formula  functional  remark  insulator density [g/cm³]  insulator's optical permittivity
Be₀.₈Si₀.₂O₁.₂–monolayer WS₂ interface  r²SCAN  a learned potential made the glass; this method failed its lab check  2.326  2.467
Hf₀.₇Ga₀.₃O₁.₈₅–InGaP₂ interface  r²SCAN  a learned potential made the glass; this method failed its lab check  7.637  3.803
Mg₀.₇Hf₀.₃O₁.₃–SiGe interface  r²SCAN  a learned potential made the glass; this method failed its lab check  5.459  3.300